Simulation summary

## tetragonal HfIr2Si2 (space group I4/mmm)
PET-OMat-S (machine-learned potential) results
volume of the conventional unit cell (10 atoms): 156.4 Å³

## trigonal Ta3TiC2Sn2 (space group P3m1)
DFT-PBEsol results
volume of the conventional unit cell: 121.5 Å³
number of formula units Z: 1
volume per atom: 15.19 Å³

## tetragonal ThOSe (space group P4/nmm)
rev-vdW-DF2 results
volume of the conventional unit cell: 114.4 Å³
number of atoms in the cell: 6

## rhombohedral Cu4SnAs10 (space group R3m)
PET-OMat-S (machine-learned potential) results
volume of the conventional unit cell (hexagonal axes, 45 atoms): 1044 Å³

## orthorhombic Li4Sr2AsPH2 (space group Amm2)
WC results
volume of the conventional unit cell: 329.7 Å³
number of formula units Z: 2

## monoclinic Mn2CoSi3 (space group P21)
DFT-r2SCAN results
volume of the conventional unit cell (Z = 8): 546.7 Å³

## Mg2AgAl (space group P63/mmc)
AM05 results
volume of the conventional unit cell: 152.6 Å³
number of formula units Z: 2
volume per atom: 19.07 Å³

## monoclinic GeSi2N4 (space group P21/m)
PET-MAD-S 1.6 (machine-learned potential) results
volume of the conventional unit cell: 153.9 Å³
number of formula units Z: 2

## orthorhombic Rb2CuCl4 (space group Cmce)
DFT-r2SCAN results
volume of the conventional unit cell (28 atoms): 800.2 Å³
volume per atom: 28.58 Å³

## tetragonal Cr2SbO6 (space group P42/mnm)
PBE+U results
volume of the conventional unit cell (18 atoms): 193.0 Å³
volume per atom: 10.72 Å³

## orthorhombic BaAuGa (space group Pnma)
DFT-r2SCAN results
volume of the conventional unit cell (Z = 4): 310.6 Å³
volume per atom: 25.88 Å³

## orthorhombic MgCd3O4 (space group Amm2)
PET-MAD-S 1.6 (machine-learned potential) results
volume of the conventional unit cell: 251.3 Å³
number of formula units Z: 2

## orthorhombic Cs2Pd2RhSe4 (space group Fmmm)
DFT-HSE06 results
volume of the conventional unit cell (Z = 4): 1084 Å³

## rhombohedral TiPtNi2Al4 (space group R3m)
DFT-HSE06 results
volume of the conventional unit cell (hexagonal axes): 327.7 Å³
number of formula units Z: 3

## orthorhombic SnBi3 (space group Pmm2)
HSEsol results
volume of the conventional unit cell: 124.8 Å³
number of formula units Z: 1

## tetragonal Fe5Al4Si (space group P4/mmm)
PET-OMat-S (machine-learned potential) results
volume of the conventional unit cell (Z = 1): 115.7 Å³